| formula | space group | case | method | longest Mg bond length in the first coordination shell [angstrom] | out-of-plane strain normal to (001) [%] |
|---|---|---|---|---|---|
| Al₂Ga₂ZnMgO₈ | Imm2, #44 | -0.5% (001) biaxial strain | HSE06 | 1.965 | 0.562 |